{"formula": "Ga4SeS3Te2", "sg": "Cm", "xc": "LDA", "volume of the unit cell [Å³]": 501.7, "number of formula units Z": 2, "volume per atom [Å³]": 25.09}
{"formula": "NaNCO", "sg": "R3m", "xc": "LDA", "unit cell volume (hexagonal axes, 12 atoms) [Å³]": 155.9}
{"formula": "rock-salt SnAs", "sg": "#225", "xc": "PET-MAD-S 1.6 (machine-learned potential)", "unit cell volume [Å³]": 191.2, "number of atoms in the cell": 8}
{"formula": "Pd8Sn3Pb", "sg": "Pm", "xc": "PBEsol", "cell volume [Å³]": 200.6, "number of atoms in the cell": 12, "volume per atom [Å³]": 16.72}
{"formula": "GeSb2Te4", "sg": "R-3m", "xc": "PET-MAD-S 1.6 (machine-learned potential)", "unit-cell volume (hexagonal axes) [Å³]": 628.2, "number of atoms in the cell": 21}
{"formula": "Ti2IrPtNi2Tl2", "sg": "#115", "xc": "HSE06", "unit-cell volume [Å³]": 124.6, "number of formula units Z": 1, "volume per atom [Å³]": 15.57}
{"formula": "B1 ScS", "xc": "LDA", "volume of the unit cell (Z = 4) [Å³]": 132.3, "volume per atom [Å³]": 16.53}
{"formula": "Ag2ZnAuCl6", "sg": "#1", "xc": "r2SCAN+rVV10", "cell volume V [Å³]": 241.2, "number of formula units Z": 1}
{"formula": "Sr3IrO6", "sg": "Fm-3m", "xc": "PBEsol", "remark": "doubtful", "unit cell volume [Å³]": 599.7, "number of formula units Z": 4, "volume per atom [Å³]": 14.99}
{"formula": "WReS6", "sg": "P4/m", "xc": "r2SCAN+rVV10", "unit-cell volume [Å³]": 163.5, "number of atoms in the cell": 8, "volume per atom [Å³]": 20.44}
{"formula": "Zn6NAsBi2", "sg": "Fm-3m", "xc": "r²SCAN", "unit-cell volume [Å³]": 757.3, "number of atoms in the cell": 40, "volume per atom [Å³]": 18.93}
{"formula": "TiMo6Ga", "sg": "#38", "xc": "PET-OMat-S (machine-learned potential)", "unit cell volume (16 atoms) [Å³]": 251.6, "volume per atom [Å³]": 15.73}
{"formula": "CuRuFeAl", "sg": "#216", "xc": "MACE-MPA-0 (machine-learned potential)", "cell volume V (16 atoms) [Å³]": 208.9}
{"formula": "SrGaSiH", "sg": "P3m1", "xc": "r²SCAN", "unit cell volume (4 atoms) [Å³]": 74.96}
{"formula": "Zr3Mg", "sg": "#223", "xc": "PBEsol", "unit cell volume (Z = 2) [Å³]": 175.3}
{"formula": "BeZn5Se6", "sg": "#156", "xc": "r²SCAN", "conventional cell volume (12 atoms) [Å³]": 262.2}